tetragonal La-Ag-Zn-In compound La$_{2}$AgZn$_{4}$In$_{3}$ (P$\bar{4}$m2, tetragonal)
functional: r2SCAN
interband ε2 (3 eV): 13
interband ε2 (5 eV): 6.8

trigonal LaHfNi$_{2}$Si$_{2}$ (lanthanum hafnium nickel silicide) (P$\bar{3}$m1, trigonal)
functional: r2SCAN
interband ε2 (0.5 eV): 39
interband ε2 (0.75 eV): 21
interband ε2 (1 eV): 19
interband ε2 (1.25 eV): 19
interband ε2 (1.5 eV): 13
interband ε2 (2 eV): 15

cubic Ta-V-Mn compound TaVMn$_{4}$ (F$\bar{4}$3m, cubic)
functional: r2SCAN
interband ε2 (3 eV): 21
interband ε2 (5 eV): 11

TiMoGe4 (Cmmm)
functional: r2SCAN
interband ε2 (3 eV): 23
interband ε2 (5 eV): 15